Computed values

zirconium triselenide (001) [P21/m]/gallium arsenide (100) [F-43m] was studied in r2SCAN+rVV10, where its work of separation equals 0.275 J m-2, its shortest interatomic distance across the interface equals 2.51 angstrom and its interface dipole (ID) equals 0.316 eV. Within r2SCAN+rVV10, titanium disilicide (111) [Fddd]/vanadium nitride (100) [Fm-3m] is found to have a work of separation of 1.28 J m-2, a shortest interatomic distance across the interface of 1.77 angstrom and a ΔΦ (TiSi2 relative to VN) of 0.84 eV. Within r2SCAN+rVV10, rhodium(001) bonded to silicon nitride (0001) (α-silicon nitride type) (remark: this method failed its lab check) is found to have a work of separation of 2.84 J m-2, an adhesion work (no more than twice the surface energy of the metal) of 2.84 J m-2 and a wetting angle of 94 °. germanium telluride (11-20) [R3m]/potassium tetrachloroplatinate (201) [P4/mmm] was studied in r2SCAN+rVV10, where its work of separation equals 0.199 J m-2, its shortest interatomic distance across the interface equals 2.99 angstrom and its interface dipole (ID) equals 0.419 eV. Within r2SCAN+rVV10, TiP2S6(100) [Fdd2]/tantalum(V) nitride (110) [Cmcm] is found to have a work of separation of 0.263 J m-2, a shortest interatomic distance across the interface of 2.74 angstrom and an interface dipole (ID) of -0.369 eV. I4/mmm NbGa3(101) on Cmcm CaPtO3(010) was studied in r2SCAN+rVV10 (remark: this method failed a lab check: work of separation), where its work of separation equals 3.94 J m-2. Within r2SCAN+rVV10, RuGa2(111) [Fddd]/silicon nitride (10-10) [P63/m] is found to have a work of separation of 2.31 J m-2, a shortest interatomic distance across the interface of 1.92 angstrom and an interface dipole (ID) of -0.89 eV. Within r2SCAN+rVV10, LaMg3(100) [Fm-3m]/boron nitride (0001) [P63/mmc], coincidence cell 2 (remark: this method failed a lab check: work of separation) is found to have a work of separation of 0.307 J m-2.